Calculated properties

r2SCAN gives chromium titanium sulfide (CrTi₆S₁₂) [C2/m, No. 12] a formation energy of -1.50 eV per atom. HSE06 predicts that lithium scandium titanium sulfide (Li₂Sc₂TiS₆) [C2/m, No. 12] has a calculated minimum direct band gap of 2.21 eV and a calculated E_g (with SOC) of 1.71 eV. r²SCAN+rVV10 gives Ba₂Au₄GeSb₃ [P-4m2, No. 115] a density of electronic states at ε_F of 0.31 per eV per atom. r²SCAN+U predicts that BaLaTi2O6 [P4/mmm] has a ρλ figure of merit along the worst transport axis of 30.6 ×10⁻¹⁶ Ω m² and a current spin polarisation P of 100 %. PET-OMAD-S (machine-learned potential) predicts that an Ag_Ge center (next to 6 Pd and 3 Ti) in titanium palladium germanide (TiPdGe) [P-62m, No. 189] (site fraction 1/9) has an energy of substitution of 1.94 eV. MACE-MPA-0 (machine-learned potential) predicts that As2O5 [C2/c] has a formation energy of -1.19 eV per atom. Measurements on As2O5 (P212121) find a formation enthalpy of -217.9 kcal/mol (291 K). r²SCAN+U predicts that magnesium vanadium oxide (MgV₂O₅) [Pmmn, No. 59] has a magnetization M of 0.00 μB/atom. AM05 gives Cd6Ag2Ga [P-3m1] an average DOS within approximately ±0.2 eV of the Fermi level of 0.290 states/eV per atom.